Lu2PbAt2 in #164 was studied in r²SCAN+rVV10, where its average volume per atom equals 35.4 Å³ per atom.